DFT results

formula, symmetry, system, method, result
Y₄AlS₃, Cmmm, -, r2SCAN, elastic constant (C11) 148 GPa; elastic constant (C12) 22.7 GPa; elastic constant (C13) 79.0 GPa; elastic constant (C22) 175 GPa; elastic constant (C23) 23.3 GPa; elastic constant (C33) 138 GPa
Pt₇ZnGe₂, I4/mmm, -, r2SCAN, shear modulus 57.8 GPa; Young's modulus 159 GPa; Poisson ratio 0.37; density 16.5 g/cm³; hydrostatic bulk modulus 209 GPa; universal anisotropy index 0.62
LiBa₂CuAs₂, P6̄m2, -, HSE06, theoretical least direct gap 1.11 eV; theoretical band gap with spin-orbit coupling 1.00 eV
In₂HfS₃, P2₁/m, -, r2SCAN+rVV10, field gradient Vzz (Hf) 1.49 ×10²¹ V/m²; quadrupole coupling size (Hf) 121 MHz; highest NQR line (Hf) 25.2 MHz
Co₆Al₁₉, C2/m, -, r2SCAN, elastic constant (C11) 246 GPa; elastic constant (C12) 90.9 GPa; elastic constant (C13) 70.0 GPa; elastic constant (C22) 213 GPa; elastic constant (C23) 60.5 GPa; elastic constant (C33) 265 GPa
La₃WN₅, P4/ncc, no spin, r2SCAN, volume 16 Å³ per atom
CdGaICl₄, C2/m, -, r2SCAN+rVV10, energy above hull 64 meV/atom; cohesive energy 2.77 eV/atom; density 3.62 g/cm³; formation energy with spin-orbit coupling -1.189 eV/atom
AgTlTe, Pnma, -, r2SCAN, lowest optical phonon at the zone centre (negative if imaginary) 21.84 cm⁻¹